1. LaRh3Sb (Imma, No. 74): r2SCAN meta-GGA E_hull 78 meV per atom, cohesion energy 5.20 eV atom⁻¹, DOS at EF 0.46 per eV per atom, bare linear specific-heat coefficient γb 5.40 mJ/(mol K²), ρ 9.74 g/cm³, heat of formation with spin-orbit effects included -0.632 eV atom⁻¹
2. Cu3Au-type Pt3In: r2SCAN meta-GGA E_hull 0.0 meV per atom, cohesion energy 5.29 eV atom⁻¹, DOS at EF 0.78 per eV per atom, bare linear specific-heat coefficient γb 7.32 mJ/(mol K²), ρ 17.97 g/cm³, heat of formation with spin-orbit effects included -0.402 eV atom⁻¹ [measured: Sommerfeld coefficient 8.28 mJ/(mol K²) (Cu3Au type), density 18.33 g/cm³ (yixunite)]
3. Sc2InN (Cmcm, No. 63): r2SCAN meta-GGA E_hull 80 meV per atom, cohesion energy 5.10 eV atom⁻¹, DOS at EF 0.34 per eV per atom, bare linear specific-heat coefficient γb 3.20 mJ/(mol K²), ρ 5.39 g/cm³
4. Mn7Pd9 (I4/mmm, No. 139): r2SCAN meta-GGA E_hull 0.0 meV per atom, cohesion energy 4.24 eV atom⁻¹, DOS at EF 0.25 per eV per atom, bare linear specific-heat coefficient γb 9.4 mJ/(mol K²), ρ 9.43 g/cm³
5. Hf4C2AsTe (P-6m2, No. 187): r2SCAN meta-GGA E_hull 48 meV per atom, cohesion energy 6.75 eV atom⁻¹, DOS at EF 0.29 per eV per atom, bare linear specific-heat coefficient γb 5.52 mJ/(mol K²), ρ 11.72 g/cm³, heat of formation with spin-orbit effects included -1.017 eV atom⁻¹
6. LaZr2Co2 (I4/mmm, No. 139): r2SCAN meta-GGA E_hull 202 meV per atom, cohesion energy 5.00 eV atom⁻¹, DOS at EF 0.68 per eV per atom, bare linear specific-heat coefficient γb 8.00 mJ/(mol K²), ρ 7.16 g/cm³
7. La2PdCu3P4 (P-4m2, No. 115): r2SCAN meta-GGA E_hull 31 meV per atom, cohesion energy 4.59 eV atom⁻¹, DOS at EF 0.30 per eV per atom, bare linear specific-heat coefficient γb 7.2 mJ/(mol K²), ρ 6.81 g/cm³
8. Ba4EuPd3O12 (C2/m, No. 12): r2SCAN meta-GGA E_hull 0.0 meV per atom, cohesion energy 4.78 eV atom⁻¹, DOS at EF 0.15 per eV per atom, bare linear specific-heat coefficient γb 7.0 mJ/(mol K²), ρ 6.76 g/cm³
9. Ca3La5Se8 (R-3m, No. 166): r2SCAN+rVV10 E_hull 44 meV per atom, cohesion energy 5.34 eV atom⁻¹, DOS at EF 0.39 per eV per atom, bare linear specific-heat coefficient γb 14.6 mJ/(mol K²), ρ 5.51 g/cm³
10. V12Rh3Ir (Pmmm, No. 47): r2SCAN meta-GGA E_hull 1 meV per atom, cohesion energy 5.38 eV atom⁻¹, DOS at EF 0.50 per eV per atom, bare linear specific-heat coefficient γb 18.7 mJ/(mol K²), ρ 8.62 g/cm³, heat of formation with spin-orbit effects included -0.417 eV atom⁻¹
11. Ba4PdPt3 (Pmm2, No. 25): r2SCAN meta-GGA E_hull 34 meV per atom, cohesion energy 4.44 eV atom⁻¹, DOS at EF 0.08 per eV per atom, bare linear specific-heat coefficient γb 1.60 mJ/(mol K²), ρ 8.65 g/cm³, heat of formation with spin-orbit effects included -0.734 eV atom⁻¹
12. ZrTi3Mn2 (P4/mmm): r2SCAN meta-GGA E_hull 56 meV per atom, cohesion energy 4.40 eV atom⁻¹, DOS at EF 0.96 per eV per atom, bare linear specific-heat coefficient γb 13.62 mJ/(mol K²), ρ 6.11 g/cm³
13. MgZr2Rh4Zn (R-3m): r2SCAN meta-GGA E_hull 3 meV per atom, cohesion energy 5.39 eV atom⁻¹, DOS at EF 0.21 per eV per atom, bare linear specific-heat coefficient γb 3.92 mJ/(mol K²), ρ 9.03 g/cm³
14. HoPt2 (Fd-3m): r2SCAN meta-GGA (remark: 4f levels left out) E_hull 61 meV per atom, DOS at EF 0.49 per eV per atom, bare linear specific-heat coefficient γb 3.45 mJ/(mol K²), ρ 16.71 g/cm³, heat of formation with spin-orbit effects included -1.182 eV atom⁻¹
15. V2FePt (P4/mmm): r2SCAN meta-GGA E_hull 141 meV per atom, cohesion energy 5.21 eV atom⁻¹, DOS at EF 0.80 per eV per atom, bare linear specific-heat coefficient γb 7.56 mJ/(mol K²), ρ 10.7 g/cm³, heat of formation with spin-orbit effects included -0.289 eV atom⁻¹
16. Sc3RhPt2Ga3 (P-62m, No. 189): r2SCAN meta-GGA E_hull 0.0 meV per atom, cohesion energy 5.24 eV atom⁻¹, DOS at EF 0.68 per eV per atom, bare linear specific-heat coefficient γb 14.40 mJ/(mol K²), ρ 9.11 g/cm³, heat of formation with spin-orbit effects included -1.081 eV atom⁻¹
17. CaMn3Ge2 (P63/mmc, No. 194): r2SCAN meta-GGA E_hull 62 meV per atom, cohesion energy 3.62 eV atom⁻¹, DOS at EF 0.46 per eV per atom, bare linear specific-heat coefficient γb 6.48 mJ/(mol K²), ρ 5.21 g/cm³
18. MnIr2Al3 (P4/mmm, No. 123): r2SCAN meta-GGA E_hull 64 meV per atom, cohesion energy 5.49 eV atom⁻¹, DOS at EF 0.24 per eV per atom, bare linear specific-heat coefficient γb 3.42 mJ/(mol K²), ρ 10.62 g/cm³, heat of formation with spin-orbit effects included -0.764 eV atom⁻¹
19. YCo2Ge4 (Pnma, No. 62): r2SCAN meta-GGA E_hull 67 meV per atom, cohesion energy 4.49 eV atom⁻¹, DOS at EF 0.29 per eV per atom, bare linear specific-heat coefficient γb 4.83 mJ/(mol K²), ρ 7.60 g/cm³
20. Sr2MgGa2As4 (C2/m): r2SCAN meta-GGA E_hull 109 meV per atom, cohesion energy 3.34 eV atom⁻¹, DOS at EF 0.03 per eV per atom, bare linear specific-heat coefficient γb 0.72 mJ/(mol K²), ρ 4.90 g/cm³
21. Rh4PtIn5 (P4/mmm, No. 123): r2SCAN meta-GGA E_hull 32 meV per atom, cohesion energy 4.45 eV atom⁻¹, DOS at EF 0.36 per eV per atom, bare linear specific-heat coefficient γb 8.5 mJ/(mol K²), ρ 11.74 g/cm³, heat of formation with spin-orbit effects included -0.496 eV atom⁻¹
22. Y3Rh4In4 (Immm, No. 71): r2SCAN meta-GGA E_hull 98 meV per atom, cohesion energy 4.66 eV atom⁻¹, DOS at EF 0.50 per eV per atom, bare linear specific-heat coefficient γb 13.1 mJ/(mol K²), ρ 8.16 g/cm³
23. ordered Hf0.75Ti0.25C (Cmmm, No. 65): r2SCAN meta-GGA E_hull 39 meV per atom, cohesion energy 7.80 eV atom⁻¹, DOS at EF 0.12 per eV per atom, bare linear specific-heat coefficient γb 0.54 mJ/(mol K²), ρ 10.98 g/cm³, heat of formation with spin-orbit effects included -1.022 eV atom⁻¹
24. BaPt2Sb2 (P21/m, No. 11): r2SCAN meta-GGA E_hull 0.0 meV per atom, cohesion energy 4.60 eV atom⁻¹, DOS at EF 0.54 per eV per atom, bare linear specific-heat coefficient γb 6.30 mJ/(mol K²), ρ 10.52 g/cm³, heat of formation with spin-orbit effects included -0.868 eV atom⁻¹ [measured: BaPt2Sb2 (monoclinic variant of CaBe2Ge2 type, C2/m): Sommerfeld coefficient 8.6 mJ/(mol K²) (polycrystal)]
25. Pd3Au (Pmmn, No. 59): r2SCAN meta-GGA E_hull 27 meV per atom, cohesion energy 3.96 eV atom⁻¹, DOS at EF 1.13 per eV per atom, bare linear specific-heat coefficient γb 10.60 mJ/(mol K²), ρ 13.7 g/cm³, heat of formation with spin-orbit effects included -0.037 eV atom⁻¹
26. FeNi4Pt (Cmmm, No. 65): r2SCAN meta-GGA E_hull 26 meV per atom, cohesion energy 4.96 eV atom⁻¹, DOS at EF 0.65 per eV per atom, bare linear specific-heat coefficient γb 9.18 mJ/(mol K²), ρ 11.5 g/cm³, heat of formation with spin-orbit effects included -0.133 eV atom⁻¹
27. V4NiRu5 (P4/mmm, No. 123): r2SCAN meta-GGA E_hull 45 meV per atom, cohesion energy 5.73 eV atom⁻¹, DOS at EF 0.78 per eV per atom, bare linear specific-heat coefficient γb 18.3 mJ/(mol K²), ρ 9.70 g/cm³
28. YCoIn4 (Pmma, No. 51): r2SCAN meta-GGA E_hull 104 meV per atom, cohesion energy 3.33 eV atom⁻¹, DOS at EF 0.21 per eV per atom, bare linear specific-heat coefficient γb 3.00 mJ/(mol K²), ρ 7.76 g/cm³
29. TiNb2 (C2/m, No. 12): r2SCAN meta-GGA E_hull 53 meV per atom, cohesion energy 5.80 eV atom⁻¹, DOS at EF 1.24 per eV per atom, bare linear specific-heat coefficient γb 8.76 mJ/(mol K²), ρ 7.31 g/cm³
30. HfCoNiZn (F-43m, No. 216): r2SCAN meta-GGA E_hull 0.0 meV per atom, cohesion energy 4.66 eV atom⁻¹, DOS at EF 0.37 per eV per atom, bare linear specific-heat coefficient γb 3.48 mJ/(mol K²), ρ 11.02 g/cm³, heat of formation with spin-orbit effects included -0.357 eV atom⁻¹
31. BaPd2Ag3 (P6/mmm): r2SCAN meta-GGA E_hull 13 meV per atom, cohesion energy 3.47 eV atom⁻¹, DOS at EF 0.28 per eV per atom, bare linear specific-heat coefficient γb 4.02 mJ/(mol K²), ρ 8.87 g/cm³
32. La2PdPt3Al2 (P3m1, No. 156): r2SCAN meta-GGA E_hull 52 meV per atom, cohesion energy 5.66 eV atom⁻¹, DOS at EF 0.46 per eV per atom, bare linear specific-heat coefficient γb 8.64 mJ/(mol K²), ρ 10.21 g/cm³, heat of formation with spin-orbit effects included -1.112 eV atom⁻¹